Calculated properties

We ran PBEsol on substitutional Cd on the Ge site in Fe₁₃Ge₃ (#221) (on 1 of 6 sublattice sites) and found that its density of states within about 0.4 eV of the Fermi level is 0.958 states/eV per atom, its spin polarisation near the Fermi level is -11.55 %, its net spin moment of the cell is 52.33 μB and its largest spin moment on one atom is 2.485 μB.